At the r2SCAN+rVV10 level, Pb<sub>3</sub>Ca<sub>5</sub> in P6<sub>3</sub>/mcm, No. 193 shows a unit cell volume (Z = 2) of 521.8 Å³ and a volume per atom of 32.61 Å³.